Simulation summary

InGeF₇ (No. 4) by r2SCAN meta-GGA → minimum germanium–fluorine bond distance d_min 1.74 Å, minimum indium–fluorine bond distance d_min 2.05 Å
Ba₃HfTi₂O₉ (No. 164) by r2SCAN meta-GGA → minimum titanium–oxygen bond distance d_min 1.98 Å, minimum hafnium–oxygen bond distance d_min 2.09 Å, minimum barium–oxygen bond distance d_min 2.84 Å